Computed values

Calculations on Li4TiO4 (space group Cmcm) with r2SCAN yield a phonon entropy at 50 K of 3.6 J/(mol K), a phonon entropy at 100 K of 18.9 J/(mol K), a phonon entropy at 200 K of 72.9 J/(mol K), a phonon entropy at 298 K of 127.8 J/(mol K), a phonon entropy at 600 K of 257.4 J/(mol K) and a phonon entropy at 1000 K of 365.4 J/(mol K).

With r2SCAN, we obtain for Y4PtGa12 (space group Im-3m) an isochoric molar heat capacity at 50 K of 144 J/(mol K), an isochoric molar heat capacity at 100 K of 301 J/(mol K), an isochoric molar heat capacity at 200 K of 386 J/(mol K), an isochoric molar heat capacity at 298 K of 406 J/(mol K), an isochoric molar heat capacity at 600 K of 420 J/(mol K) and an isochoric molar heat capacity at 1000 K of 422 J/(mol K).

With r²SCAN+rVV10, we obtain for amorphous Al62Hf24Mg14 oxide (remark: a learned potential made the glass) a vibrational entropy (300 K) of 1.86 k_B per atom and an E_ZPE of 82.3 meV/atom.

Calculations on ThCr2Si2-type LaCo2P2 (space group I4/mmm) with r2SCAN yield a phonon entropy at 50 K of 11.0 J/(mol K), a phonon entropy at 100 K of 39.5 J/(mol K), a phonon entropy at 200 K of 94.5 J/(mol K), a phonon entropy at 298 K of 136.5 J/(mol K), a phonon entropy at 600 K of 218.0 J/(mol K) and a phonon entropy at 1000 K of 280.5 J/(mol K).